Computed values

We ran r²SCAN on ordered Mg0.75Hg0.25O (space group Cmmm, no. 65) and found that its r2SCAN gap without the coupling is 1.26 eV.
We ran r²SCAN on TlAg2RhF6 (space group R-3, no. 148) and found that its energy above hull is 30 meV/atom, its cohesive energy is 3.46 eV/atom, its density is 6.77 g/cm³ and its formation energy with spin-orbit coupling is -1.583 eV/atom.
When MgIn2SnO6 (space group R3, no. 146) is calculated with r²SCAN, the highest mode slope is 5.4 cm-1/GPa, the highest mode Gruneisen parameter is 1.38, the least Gruneisen parameter of modes from 50 cm-1 is 0.67 and the bulk modulus is 161 GPa.
When electron transport in zinc-blende beryllium monoxide is calculated with HSE06 with spin–orbit coupling, the Seebeck coefficient at 300 K (doping 1e+18 per cm³) is -492 μV/K, the Seebeck coefficient at 300 K (doping 1e+19 per cm³) is -296 μV/K, the Seebeck coefficient at 300 K (doping 1e+20 per cm³) is -122 μV/K and the Seebeck coefficient at 300 K (doping 1e+21 per cm³) is -30 μV/K.
We ran an optimally tuned hybrid (PBE-based) on LiNbO3-type zinc tin trioxide and found that its tuned share of exact exchange at short range is 24.5 % and its spread of the Wannier function that it's tuned on is 0.97 Å².
We ran HSE06 with spin–orbit coupling on CaAl2Si2 (space group P-3m1, no. 164) and found that its undoped Seebeck coefficient with scattering by density of states (300 K) is -21 μV/K, its undoped Seebeck coefficient with scattering by density of states (600 K) is -36 μV/K and its undoped Seebeck coefficient with scattering by density of states (900 K) is -42 μV/K.
We ran r2SCAN with spin–orbit coupling on SrPtSi (space group P2_13, no. 198) (remark: The undoped crystal's own electrons and holes change the coefficient by 10 μV/K or more up to 10²¹ per cm³ at 300 K, up to 10²¹ at 600 K and up to 10²¹ at 900 K, and the second set's often at heavier doping and lower temperature too. Those values hang on the overlap, and on giving electrons and holes the same relaxation time. HSE06 gives these bands no gap) and found that its undoped carriers of each sign (300 K) is 1.2e+21 per cm³, its undoped carriers of each sign (600 K) is 1.2e+21 per cm³ and its undoped carriers of each sign (900 K) is 1.2e+21 per cm³.
We ran r2SCAN+U on Cs2Mn(SO4)F3 (space group P2_1/c, no. 14) and found that its formation energy is -2.42 eV per atom.
When CsGa3 (space group I-4m2, no. 119) is calculated with r²SCAN, the electron effective mass is 0.21 electron masses.
We ran r2SCAN and r2SCAN+rVV10 on As2Te3O11 (space group P-1) and found that its highest polar longitudinal frequency is 893 cm-1.
We ran r²SCAN on In2Al4P3Sb3 (space group P3m1, no. 156) (-2% (11-20) biaxial strain) and found that its lowest optical phonon at the zone centre (negative if imaginary) is 25.81 cm⁻¹.
We ran r2SCAN+rVV10 on Ag2GaAlSe4 (space group I-4, no. 82) (for T = 300 K) and found that its lattice thermal conductivity (a) is 0.69 W/(m K), its lattice thermal conductivity (b) is 0.69 W/(m K) and its lattice thermal conductivity (c) is 0.56 W/(m K).